Computed values

Crystal, Space group, Theory, Volume of the unit cell (16 atoms) [Å³]
AlLi₂Ti, Fm3̄m, r2SCAN, 235.1